{"formula": "RuIrO4", "sg": "I4_1md, no. 109", "xc": "MACE-MPA-0 (machine-learned potential)", "unit cell volume [Å³]": 264.5, "number of atoms in the cell": 24}
{"formula": "Hf2Zr2TiC3N2", "sg": "Cm, no. 8", "xc": "r²SCAN", "volume of the conventional unit cell [Å³]": 238.6, "number of atoms in the cell": 20}
{"formula": "CsBiS2", "sg": "R-3m", "xc": "GGA-PBEsol", "unit-cell volume (hexagonal axes) [Å³]": 355.7, "number of atoms in the cell": 12, "volume per atom [Å³]": 29.64}
{"formula": "IrCu6", "sg": "R-3m, no. 166", "xc": "GGA-PBEsol", "unit cell volume (hexagonal axes, 21 atoms) [Å³]": 249.5}
{"formula": "PtSn4", "sg": "Ccce, no. 68", "xc": "r²SCAN", "cell volume (Z = 4) [Å³]": 478.2}
{"formula": "GdPb3", "sg": "R-3m, no. 166", "xc": "HISS", "cell volume V (hexagonal axes) [Å³]": 343.7, "number of formula units Z": 3}
{"formula": "TiFe2In", "sg": "P4/mmm, no. 123", "xc": "r²SCAN", "remark": "doubtful", "cell volume (4 atoms) [Å³]": 61.41}
{"formula": "NiAu2CuSn2", "sg": "Immm, no. 71", "xc": "GGA-PBEsol", "conventional cell volume (Z = 2) [Å³]": 207.3}
{"formula": "Cu2Sn3SiN4", "sg": "P2_1, no. 4", "xc": "r2SCAN+rVV10", "conventional cell volume [Å³]": 1434, "number of formula units Z": 8, "volume per atom [Å³]": 17.93}
{"formula": "Ta4Co6RhCu", "sg": "Cm", "xc": "GGA-PBEsol", "cell volume V (24 atoms) [Å³]": 305.4}
{"formula": "RbPbH2", "sg": "C2", "xc": "r2SCAN+SOC", "cell volume V [Å³]": 479.6, "number of formula units Z": 4}
{"formula": "Ca4Ni7Ge6", "sg": "Im-3m, no. 229", "xc": "r²SCAN", "cell volume [Å³]": 552.5, "number of atoms in the cell": 34, "volume per atom [Å³]": 16.25}